When scandium aluminum antimonide (Sc5Al2Sb) (space group I4/mcm, no. 140) is calculated with DFT (r2SCAN), the E_above_hull is 35 meV/atom, the cohesive energy Ec is 4.30 eV/atom, the Fermi-level density of states is 0.72 per eV per atom, the unrenormalised electronic heat capacity coefficient is 13.52 mJ/(mol K²), the mass density is 3.81 g/cc and the formation enthalpy with spin-orbit coupling is -0.563 eV/atom.
When lanthanum cobalt platinum nitride (La2CoPtN) (space group P4/mmm, no. 123) is calculated with DFT (r2SCAN), the E_above_hull is 135 meV/atom, the cohesive energy Ec is 5.60 eV/atom, the Fermi-level density of states is 0.33 per eV per atom, the unrenormalised electronic heat capacity coefficient is 3.90 mJ/(mol K²), the mass density is 9.18 g/cc and the formation enthalpy with spin-orbit coupling is -0.968 eV/atom.
When AmSe2At2 (space group P-1) is calculated with r2SCAN+rVV10, the E_above_hull is 106 meV/atom, the Fermi-level density of states is 0.52 per eV per atom, the unrenormalised electronic heat capacity coefficient is 6.20 mJ/(mol K²), the mass density is 7.56 g/cc and the formation enthalpy with spin-orbit coupling is -0.833 eV/atom.
We ran DFT (r2SCAN) on Sr2MnO3Cl (space group P4/nmm, no. 129) and found that its E_above_hull is 8 meV/atom, its cohesive energy Ec is 5.12 eV/atom, its Fermi-level density of states is 0.14 per eV per atom, its unrenormalised electronic heat capacity coefficient is 2.38 mJ/(mol K²) and its mass density is 4.74 g/cc.
When calcium lanthanum cobalt phosphide (CaLaCo4P4) (space group P4/mmm, no. 123) is calculated with DFT (r2SCAN), the E_above_hull is 1 meV/atom, the cohesive energy Ec is 4.78 eV/atom, the Fermi-level density of states is 0.50 per eV per atom, the unrenormalised electronic heat capacity coefficient is 11.7 mJ/(mol K²) and the mass density is 5.96 g/cc.
We ran DFT (r2SCAN) on intermetallic CoPt2Zn8 (space group Immm, no. 71) and found that its E_above_hull is 42 meV/atom, its cohesive energy Ec is 2.83 eV/atom, its Fermi-level density of states is 0.30 per eV per atom, its unrenormalised electronic heat capacity coefficient is 7.7 mJ/(mol K²), its mass density is 10.44 g/cc and its formation enthalpy with spin-orbit coupling is -0.286 eV/atom.
We ran DFT (r2SCAN) on Ta2Pd9Ag (space group P4/mmm) and found that its E_above_hull is 0.0 meV/atom, its cohesive energy Ec is 5.03 eV/atom, its Fermi-level density of states is 0.21 per eV per atom, its unrenormalised electronic heat capacity coefficient is 5.9 mJ/(mol K²), its mass density is 12.9 g/cc and its formation enthalpy with spin-orbit coupling is -0.389 eV/atom.
When yttrium nickel silicide (YNiSi) (space group P-6m2, no. 187) is calculated with DFT (r2SCAN), the E_above_hull is 27 meV/atom, the cohesive energy Ec is 5.29 eV/atom, the Fermi-level density of states is 0.87 per eV per atom, the unrenormalised electronic heat capacity coefficient is 6.15 mJ/(mol K²) and the mass density is 5.35 g/cc.
We ran DFT (r2SCAN) on silver zinc indium sulfide (Ag2ZnInS4) (space group I-4, no. 82) and found that its E_above_hull is 73 meV/atom, its cohesive energy Ec is 3.16 eV/atom, its Fermi-level density of states is 0.71 per eV per atom, its unrenormalised electronic heat capacity coefficient is 13.36 mJ/(mol K²) and its mass density is 4.79 g/cc.
When BaSbCl (space group P2_1/m, no. 11) is calculated with r2SCAN+rVV10, the E_above_hull is 0.0 meV/atom, the cohesive energy Ec is 4.09 eV/atom, the Fermi-level density of states is 0.006 per eV per atom, the unrenormalised electronic heat capacity coefficient is 0.039 mJ/(mol K²), the mass density is 5.16 g/cc and the formation enthalpy with spin-orbit coupling is -1.977 eV/atom.
We ran r2SCAN+rVV10 on sodium manganese tin selenide (Na3MnSn3Se8) (space group R-3m, no. 166) and found that its E_above_hull is 38 meV/atom, its cohesive energy Ec is 3.37 eV/atom, its Fermi-level density of states is 0.27 per eV per atom, its unrenormalised electronic heat capacity coefficient is 9.6 mJ/(mol K²), its mass density is 4.96 g/cc and its formation enthalpy with spin-orbit coupling is -0.773 eV/atom.
When LaFeGe3 (space group Cmmm) is calculated with DFT (r2SCAN), the E_above_hull is 58 meV/atom, the cohesive energy Ec is 4.47 eV/atom, the Fermi-level density of states is 0.37 per eV per atom, the unrenormalised electronic heat capacity coefficient is 4.35 mJ/(mol K²) and the mass density is 6.77 g/cc.
When intermetallic Mg2Pd3Pt4 (space group C2/m, no. 12) is calculated with DFT (r2SCAN), the E_above_hull is 34 meV/atom, the cohesive energy Ec is 4.75 eV/atom, the Fermi-level density of states is 0.70 per eV per atom, the unrenormalised electronic heat capacity coefficient is 14.85 mJ/(mol K²), the mass density is 13.91 g/cc and the formation enthalpy with spin-orbit coupling is -0.466 eV/atom.
When CeInOSe2 (space group P4/nmm) is calculated with DFT (r2SCAN), the E_above_hull is 0.0 meV/atom, the cohesive energy Ec is 4.88 eV/atom, the Fermi-level density of states is 0.62 per eV per atom, the unrenormalised electronic heat capacity coefficient is 7.30 mJ/(mol K²) and the mass density is 6.47 g/cc.
We ran DFT (r2SCAN) on YCuPH (space group P4/nmm, no. 129) and found that its E_above_hull is 0.0 meV/atom, its cohesive energy Ec is 4.38 eV/atom, its Fermi-level density of states is 0.03 per eV per atom, its unrenormalised electronic heat capacity coefficient is 0.28 mJ/(mol K²) and its mass density is 5.54 g/cc.
We ran DFT (r2SCAN) on CaAgGe (space group Pnma) and found that its E_above_hull is 0.0 meV/atom, its cohesive energy Ec is 3.48 eV/atom, its Fermi-level density of states is 0.29 per eV per atom, its unrenormalised electronic heat capacity coefficient is 2.01 mJ/(mol K²) and its mass density is 5.70 g/cc.
We ran DFT (r2SCAN) on SrMg4Si3 (space group P4/mmm) and found that its E_above_hull is 0.0 meV/atom, its cohesive energy Ec is 3.15 eV/atom, its Fermi-level density of states is 0.11 per eV per atom, its unrenormalised electronic heat capacity coefficient is 2.08 mJ/(mol K²) and its mass density is 2.54 g/cc.
When intermetallic MgHf5Ir6 (space group Immm, no. 71) is calculated with DFT (r2SCAN), the E_above_hull is 58 meV/atom, the cohesive energy Ec is 7.30 eV/atom, the Fermi-level density of states is 0.49 per eV per atom, the unrenormalised electronic heat capacity coefficient is 13.9 mJ/(mol K²), the mass density is 16.88 g/cc and the formation enthalpy with spin-orbit coupling is -0.945 eV/atom.
We ran DFT (r2SCAN) on intermetallic RhPt3Sn4 (space group P2/m, no. 10) and found that its E_above_hull is 0.0 meV/atom, its cohesive energy Ec is 5.03 eV/atom, its Fermi-level density of states is 0.39 per eV per atom, its unrenormalised electronic heat capacity coefficient is 7.36 mJ/(mol K²), its mass density is 12.08 g/cc and its formation enthalpy with spin-orbit coupling is -0.558 eV/atom.
When BaCuIrO5 (space group P-1) is calculated with DFT (r2SCAN), the E_above_hull is 70 meV/atom, the cohesive energy Ec is 4.78 eV/atom, the Fermi-level density of states is 0.28 per eV per atom, the unrenormalised electronic heat capacity coefficient is 5.36 mJ/(mol K²), the mass density is 7.51 g/cc and the formation enthalpy with spin-orbit coupling is -1.381 eV/atom.
We ran r2SCAN+rVV10 on strontium lanthanum arsenide (SrLa2As2) (space group P4/mbm, no. 127) and found that its E_above_hull is 82 meV/atom, its cohesive energy Ec is 4.69 eV/atom, its Fermi-level density of states is 0.37 per eV per atom, its unrenormalised electronic heat capacity coefficient is 4.40 mJ/(mol K²) and its mass density is 5.92 g/cc.
We ran DFT (r2SCAN) on intermetallic Au6InAl (space group C2/m, no. 12) and found that its E_above_hull is 49 meV/atom, its cohesive energy Ec is 3.47 eV/atom, its Fermi-level density of states is 0.32 per eV per atom, its unrenormalised electronic heat capacity coefficient is 6.00 mJ/(mol K²), its mass density is 15.13 g/cc and its formation enthalpy with spin-orbit coupling is -0.158 eV/atom.
We ran DFT (r2SCAN) on ThPt2B2C (space group I4/mmm) and found that its E_above_hull is 33 meV/atom, its cohesive energy Ec is 6.93 eV/atom, its Fermi-level density of states is 0.43 per eV per atom, its unrenormalised electronic heat capacity coefficient is 6.06 mJ/(mol K²), its mass density is 13.63 g/cc and its formation enthalpy with spin-orbit coupling is -0.702 eV/atom.
We ran DFT (r2SCAN) on CaSc2Ni2 (space group P4/mbm) and found that its E_above_hull is 191 meV/atom, its cohesive energy Ec is 4.07 eV/atom, its Fermi-level density of states is 0.75 per eV per atom, its unrenormalised electronic heat capacity coefficient is 8.80 mJ/(mol K²) and its mass density is 4.26 g/cc.
When barium iron titanium oxide (Ba3Fe2TiO9) (space group P-3m1, no. 164) is calculated with r2SCAN+U, the E_above_hull is 51 meV/atom, the Fermi-level density of states is 0.17 per eV per atom, the unrenormalised electronic heat capacity coefficient is 6.1 mJ/(mol K²) and the mass density is 6.30 g/cc.
When Mg2PdCuGa4 (space group Amm2) is calculated with DFT (r2SCAN), the E_above_hull is 0.0 meV/atom, the cohesive energy Ec is 3.18 eV/atom, the Fermi-level density of states is 0.23 per eV per atom, the unrenormalised electronic heat capacity coefficient is 4.40 mJ/(mol K²) and the mass density is 6.30 g/cc.
We ran DFT (r2SCAN) on intermetallic V2Pt (space group Fmmm, no. 69) and found that its E_above_hull is 169 meV/atom, its cohesive energy Ec is 5.39 eV/atom, its Fermi-level density of states is 1.03 per eV per atom, its unrenormalised electronic heat capacity coefficient is 7.29 mJ/(mol K²), its mass density is 11.69 g/cc and its formation enthalpy with spin-orbit coupling is -0.382 eV/atom.
We ran DFT (r2SCAN) on La3GeSi (space group Pmmn, no. 59) and found that its E_above_hull is 89 meV/atom, its cohesive energy Ec is 4.79 eV/atom, its Fermi-level density of states is 0.70 per eV per atom, its unrenormalised electronic heat capacity coefficient is 8.25 mJ/(mol K²) and its mass density is 6.03 g/cc.
When SrPtZnSi2 (space group I-4m2) is calculated with DFT (r2SCAN), the E_above_hull is 35 meV/atom, the cohesive energy Ec is 4.32 eV/atom, the Fermi-level density of states is 0.30 per eV per atom, the unrenormalised electronic heat capacity coefficient is 3.50 mJ/(mol K²), the mass density is 7.33 g/cc and the formation enthalpy with spin-orbit coupling is -0.651 eV/atom.
When manganese rhodium germanide (MnRhGe) (space group Pnma, no. 62) is calculated with DFT (r2SCAN), the E_above_hull is 23 meV/atom, the cohesive energy Ec is 4.69 eV/atom, the Fermi-level density of states is 0.26 per eV per atom, the unrenormalised electronic heat capacity coefficient is 1.86 mJ/(mol K²) and the mass density is 8.57 g/cc.
We ran DFT (r2SCAN) on intermetallic ScTi2Co3 (space group P4/mmm, no. 123) and found that its E_above_hull is 0.0 meV/atom, its cohesive energy Ec is 4.99 eV/atom, its Fermi-level density of states is 0.38 per eV per atom, its unrenormalised electronic heat capacity coefficient is 5.34 mJ/(mol K²) and its mass density is 6.25 g/cc.
When cobalt nickel arsenide (Co3NiAs4) (space group Pm, no. 6) is calculated with DFT (r2SCAN), the E_above_hull is 37 meV/atom, the cohesive energy Ec is 3.99 eV/atom, the Fermi-level density of states is 0.37 per eV per atom, the unrenormalised electronic heat capacity coefficient is 6.96 mJ/(mol K²) and the mass density is 8.21 g/cc.